Computed values

1. magnesium osmium hydride Mg2OsH4 (Cmcm, #63): G0W0@HSE06 minimum direct energy gap Eg from HSE06-based G₀W₀ 3.29 eV